{"formula": "Bi3IrBr2", "sg": "Cmcm", "xc": "DFT (PBE)", "conventional cell volume [Å³]": 789.4, "number of atoms in the cell": 24, "volume per atom [Å³]": 32.89}
{"formula": "ordered CsCl0.5I0.5", "sg": "P4/mmm", "xc": "PET-OMAD-S (machine-learned potential)", "unit cell volume [Å³]": 197.4, "number of atoms in the cell": 4}
{"formula": "delta-WN", "sg": "P-6m2", "xc": "r2SCAN meta-GGA", "unit cell volume [Å³]": 20.36, "number of atoms in the cell": 2, "volume per atom [Å³]": 10.18}
{"formula": "SrAuSn3", "sg": "I4mm", "xc": "DFT (PBEsol)", "unit cell volume [Å³]": 271.9, "number of atoms in the cell": 10}